Calculated properties

Ba7 Nb4 O21 Ti2 (space group R-3m, #166) by r2SCAN → 2p orbital population per O atom (occupied states) 5.0, centre of gravity of the occupied O 2p states with respect to the top of the valence band -1.83 eV
S1 Se3 Sn1 Zr1 (space group P3m1, #156), at 0.5 GPa by HSE06+D3 → lattice parameter a 3.755 Å, c-axis lattice parameter 12.28 Å, ρ 5.301 g cm⁻³, average nearest-neighbor distance 2.643 Å, shortest S–X distance (X in the first shell) 2.562 Å, longest center-to-vertex distance in the S coordination polyhedron 2.562 Å
O2 Po1 (space group Fm-3m, #225), O interstitial by r2SCAN with HSE06 band edges (remark: further charges may be stable) → (+4/-2) transition level above the valence band 0.72 eV, (+4/-2) transition level below the conduction band 1.87 eV
Cu1 Hf1 Mo1 Zr1 (space group F-43m, #216) by r2SCAN → 3d orbital population per Cu atom (occupied states) 9.6, EF-referenced center of mass of the occupied Cu 3d partial DOS -3.50 eV
NH4FeMo2O8 (space group Pnma) by r2SCAN+U → largest magnetic moment from the spin density integrated over an atomic sphere 4.03 Bohr magnetons, stabilization energy of the best altermagnetic state over the best competing magnetic state -1.0 meV per magnetic atom
As2 P1 (space group Cm, #8) by r2SCAN+rVV10 and r2SCAN (remark: signs depend on the cell's orientation) → e31 component of the piezoelectric stress tensor 0.05 C m⁻², e32 component of the piezoelectric stress tensor -0.17 C m⁻², e33 component of the piezoelectric stress tensor 0.09 C m⁻², e35 component of the piezoelectric stress tensor -0.02 C m⁻²
Ir1 Mg8 Sn2 (space group Immm, #71) by r2SCAN → G-modulus 23.9 GPa, E 62.3 GPa, Poisson's ratio ν 0.30, ρ 4.46 g cm⁻³, incompressibility K 52.5 GPa, Ranganathan–Ostoja-Starzewski anisotropy index 1.4
As1 F6 Na1 (space group Fm-3m, #225), electron transport by HSE06 with spin–orbit coupling → largest ratio of power factor to scattering time at 300 K 3.7 ×10¹⁰ W/(m K² s), largest ratio of power factor to scattering time at 600 K 10 ×10¹⁰ W/(m K² s), largest ratio of power factor to scattering time at 900 K 17 ×10¹⁰ W/(m K² s)
F6 Mg1 Mn1 Rb2 (space group P4/mmm, #123), substitutional Ca impurity at the Mg site, 1 in 4 by HSE06 (remark: not the ground state) → calculated largest energy gap near the Fermi level 5.036 eV, calculated HOMO-LUMO gap 5.036 eV, total spin magnetic moment of the cell 20 Bohr magnetons, maximum local spin moment 4.425 Bohr magnetons
Mg1 Pd2 Si2 (space group Fmmm, #69) by r2SCAN → interband ε2 at 3 eV 7.4, interband ε2 at 5 eV 6.2
HfNb2Pt (space group P42/mmc) by PBEsol → ΔEf -0.49 eV atom⁻¹
Ta2Te (space group P4/nmm) by r2SCAN+rVV10 → Fermi-level density of states 0.82 per eV per atom